Calculated properties

CaLa intermetallic (P4/mmm, #123) | DFT-PBEsol (remark: doubtful: the cell and its end members may not have kept one structure) | energy of mixing from Ca and La in the Fm-3m structure: 114.8 meV/atom